Calculated properties

* orthorhombic PtPdRu2O8 [#71]: r2SCAN (remark: without LO-TO splitting) highest Γ-point phonon frequency 729 cm-1
* Cu2PdTe6 [P-31m]: r2SCAN+rVV10 bulk elastic modulus 72 GPa